* CaPu4O12 (space group C2/m, #12): r2SCAN E_above_hull 131 meV/atom, energy of cohesion 5.74 eV per atom, mass density 7.32 g/cm³, spin-orbit-corrected formation energy per atom -2.938 eV per atom
* ScHf3Co2 (space group Pmc2_1, #26): r2SCAN product of resistivity and electron mean free path along the least favourable axis 30.3 ×10⁻¹⁶ Ω m²
* non-crystalline Si-Ca-Al-O-N (cation ratio Si:Ca:Al = 55:27:18, N/(N+O) = 0.14): r²SCAN+rVV10 (remark: a learned potential made the glass) ρ 2.772 g/cm³, elastic modulus (E) 89.543 GPa, average coordination number of the cations 4.582, average bond length 1.943 Å, formation energy relative to the pure elements -2.848 eV per atom
* ScRuSb (space group Pnma, #62): r2SCAN d_NN(Ru–Sb) 2.61 Å, d_NN(Sc–Ru) 2.79 Å
* BaSr2Ga (space group P4/mmm, #123): LDA density of states within about 0.2 eV of the Fermi energy 1.215 states/eV per atom, average band velocity magnitude at E_F 2.586 10⁵ m/s
* La2Au4SnSb (space group P-3m1): r2SCAN DOS(E_F) 0.36 per eV per atom
* La3Rh2B2N3 (space group I4/mmm, #139): r2SCAN C11 223 GPa, C12 130 GPa, C13 116 GPa, C33 303 GPa, C44 69.8 GPa, C66 103 GPa
* MgGeP2O8 (space group C2/m, #12): PBEsol lowest zone-centre optic mode frequency (negative when imaginary) 146.5 1/cm, direction-averaged optical dielectric constant 3.119, average lattice thermal conductivity at room temperature 8.775 W/(m K), lattice thermal conductivity (κ_xx + κ_yy + κ_zz)/3 at room temperature with one isotope per element 8.883 W/(m K), mean long-wavelength refractive index 1.766
* ZnCdTe (Zn fraction 0.5)/MgSeTe (Te fraction 0.375) heterojunction (substrate: GaSb(110)): HSE06+SOC CBO (MgSe0.625Te0.375 − Zn0.5Cd0.5Te) 0.160 eV, VBO (Zn0.5Cd0.5Te − MgSe0.625Te0.375) 1.14 eV, computed bandgap of Zn0.5Cd0.5Te 1.54 eV, computed bandgap of MgSe0.625Te0.375 2.84 eV
* (110)-oriented V2SiO4 surface (space group Pnma, #62), 2 O termination above SiO, O, V and 2 V, from the bulk band edges: r²SCAN+U VBM depth below vacuum 4.69 eV
* Ge2TeSe (space group Pm): r²SCAN+SOC (remark: The undoped crystal's own electrons and holes change the coefficient by 10 μV/K or more up to 10¹⁸ per cm³ at 300 K, up to 10¹⁹ at 600 K and up to 10²⁰ at 900 K, and the second set's often at heavier doping and lower temperature too. Those values hang on the gap, and on giving electrons and holes the same relaxation time. r2SCAN usually makes a gap too narrow. HSE06 gives these bands a gap of 0.11 eV) intrinsic S at room temperature 7 μV/K, intrinsic S at 600 K 41 μV/K, intrinsic S at 900 K 52 μV/K
* Rh5Pt6Cu (space group Immm, #71): r2SCAN magnetization 0.32 T, spin polarization P at the Fermi energy 4 %
* UPd2Sn (space group Pnma): r2SCAN DOS(E_F) 0.77 per eV per atom
* GdTa3O9 (space group Pnma, #62): r2SCAN C11 368 GPa, C12 99.9 GPa, C13 127 GPa, C22 439 GPa, C23 57.5 GPa, C33 306 GPa
* Cu3Si (space group Pm-3m): r2SCAN Cu 3d orbital occupancy per atom 9.7, DOS-weighted average of E − E_F over occupied Cu 3d states -3.72 eV, Si 3p orbital occupancy per atom 3.4, DOS-weighted average of E − E_F over occupied Si 3p states -4.50 eV
* Ti2GeO6 (space group P-31m, #162): MACE-MPA-0 (machine-learned potential) elastic stiffness c44 118.8 GPa, Hill-averaged Poisson ratio 0.279, longitudinal wave velocity of the polycrystalline aggregate 8.597 km/s, S-wave velocity of the polycrystalline material 4.758 km/s, θ_D^el 729.1 K